Computed values

| Formula | Symmetry | Case | Method | Remark | Result |
|---|---|---|---|---|---|
| CdZn3Se4 | P-4m2 | Li on Zn's site, site 2f at 0.5 0.5 0.26 | r²SCAN+rVV10 with HSE06 band edges | - | (1-/0) CTL above the VBM 0.10 eV; (1-/0) CTL below the CBM 2.01 eV |
| HfZr3O8 | I-42m | Cl on O's site, site 8i at 0.25 0.25 0.85 | HSE06 | - | (1-/1+) CTL above the VBM 5.03 eV; (1-/1+) CTL below the CBM 0.81 eV |
| quartz (silicon dioxide) | #154 | As substituting for Si paired with C substituting for O (As_Si–C_O) | r2SCAN | As_Si–C_O(+4) may not be converged; As_Si–C_O can rearrange into a lower defect; the host may rearrange around As_Si–C_O(+2); the host may rearrange around As_Si–C_O(+4) | (2+/4+) CTL above the VBM -0.37 eV |
| Pr2O2Te (praseodymium oxytelluride) | #139 | vacant O site (Va_O) | DD-RSH-CAM | further charges may be stable; 4f levels left out | (1+/2+) CTL above the VBM 0.77 eV; (1+/2+) CTL below the CBM 1.89 eV; (0/1+) CTL above the VBM 1.72 eV; (0/1+) CTL below the CBM 0.95 eV |
| hexagonal boron nitride | - | C substituting for B paired with a vacant N site (C_B–Va_N) | r2SCAN | C_B–v_N can rearrange into a lower defect | (1+/2+) CTL above the VBM 0.57 eV; (0/1+) CTL above the VBM 1.93 eV; (2-/0) CTL above the VBM 3.31 eV |
| 2H-tungsten disulphide | - | Cu interstitial defect (Cu_i) | r²SCAN+rVV10 with HSE06 band edges | - | (0/1+) CTL above the VBM 1.50 eV; (0/1+) CTL below the CBM 0.08 eV |
| Ti2Pt2SnSi | #6 | P substituting for Si (P_Si), Wyckoff 1b, (x, y, z) = (0.12, 0.5, 0.88) | r²SCAN with HSE06 band edges | further charges may be stable | (0/1+) CTL above the VBM 1.42 eV; (0/1+) CTL below the CBM 0.02 eV |
| cinnabar-type mercuric selenide | - | O substituting for Se (O_Se) | r²SCAN+rVV10 with HSE06 band edges | further charges may be stable | (0/2+) CTL above the VBM 0.10 eV; (0/2+) CTL below the CBM 1.32 eV |
| Cd2Si2AsP3 | C2 | As vacancy | DD-RSH-CAM | - | (1-/0) CTL above the VBM 0.76 eV; (1-/0) CTL below the CBM 1.17 eV |
| Er3CuSnS7 | #173 | vacant S site (Va_S), 6c position, (x, y, z) = (0.08, 0.56, 0.25) | HSE06 | further charges may be stable; 4f levels left out | (0/2+) CTL above the VBM 0.85 eV; (0/2+) CTL below the CBM 1.63 eV |
| Zn2Sn2As3P | #5 | Al substituting for Zn (Al_Zn) | r²SCAN+rVV10 with HSE06 band edges | - | (0/1+) CTL above the VBM 0.96 eV; (0/1+) CTL below the CBM 0.00 eV |
| CsHoCdTe3 | #63 | Li substituting for Cd (Li_Cd) | HSE06 | 4f levels left out | (1-/0) CTL above the VBM 0.05 eV; (1-/0) CTL below the CBM 2.15 eV |